## AlNi5 [No. 189]
r2SCAN results
number of 3d electrons per nickel atom in filled states: 8.9
occupied Ni 3d band centre relative to E_F: -2.09 eV
number of 3p electrons per aluminum atom in filled states: 2.6
occupied Al 3p band centre relative to E_F: -4.21 eV

## zircon gadolinium vanadate
r2SCAN results
ΔH_f: -3.25 eV/atom

## Be3HgS4 [P-43m]
PBEsol results
calculated lowest direct bandgap: 2.300 eV

## PtIrNiHf [No. 47]
r2SCAN results
electric field gradient asymmetry η at the hafnium nucleus: 0.77
zz component of the Ni electric-field-gradient tensor in its principal axis system: -2.13 ×10²¹ V/m²
electric field gradient asymmetry η at the nickel nucleus: 0.24

## primitive tetragonal Rh4LuB4
r2SCAN results
N(E_F): 0.44 per eV per atom

## CrY2SbO7 [No. 74], neutral missing O atom (VO), O-rich growth conditions
HSE06 results
energy of formation: 3.76 eV

## AuKS [No. 63], at T = 300 K
r²SCAN+rVV10 results
median heat-carrier speed in the most thermally conductive direction: 1.5 km s⁻¹
median lifetime of heat-carrying phonons along the direction of highest thermal conductivity: 5.0 ps

## B5P2As2Sb [No. 160]
TASK results
orientationally averaged effective hole mass (harmonic average): 0.249 mₑ

## Ni2BaS4 [No. 11]
r²SCAN shifted to the HSE06 gap results
refractive index n (λ → ∞): 2.85
ε_∞: 8.10
RI at 589 nm: 3.46
long-wavelength refractive-index anisotropy: 0.312
birefringence at a wavelength of 589 nm: 0.797
photon energy hν at the 1 per micron onset of direct absorption: 2.16 eV

## Co2Sr2Ge2N [No. 12]
r2SCAN results
single-crystal elastic constant C46: 7.4 GPa

## Cr4As3(0 0 1) surface [No. 8], As termination above Cr
r2SCAN results
E_vac − E_F: 4.82 eV

## amorphous Se0.43Ge0.37In0.2
r²SCAN+rVV10 results
remark: a learned potential made the glass; its conductivities tend to be high
300 K min. thermal conductivity (Cahill-Pohl): 0.40 W/(m·K)
Cahill–Pohl κ_min in the high-temperature limit: 0.41 W/(m·K)
longitudinal sound velocity v_l: 3.13 km s⁻¹
shear wave speed: 1.69 km s⁻¹

## quartz (silicon dioxide) [No. 154], C–Na complex (C_Si–Na_i)
r2SCAN results
remark: the host may rearrange around C_Si–Na_i(-1); the host may rearrange around C_Si–Na_i(-2); some electrons of C_Si–Na_i(-2) may be the host's own; C_Si–Na_i can rearrange into a lower defect
ε(−/2−) − E_v: 6.24 eV

## WCrIn2O8 [No. 65]
r²SCAN+U shifted to the HSE06 gap results
n (E ∥ a, λ = 589 nm): 2.55
RI at 589 nm (along b): 2.09
refractive index for 589 nm light polarised parallel to the c-axis: 2.35

## Sc2GeTe4 [No. 12]
Slack's formula on r²SCAN+rVV10's elastic constants results
lattice thermal conductivity estimated with the Slack equation at 300 K: 4.47 W/(m·K)

## In2Al2NPAs2 [No. 39]
r2SCAN results
density: 4.678 g/cc
avg. NN distance r_NN: 2.229 Å
lattice parameter a: 7.826 Å
b-axis length: 7.888 Å
unit-cell edge length c: 11.01 Å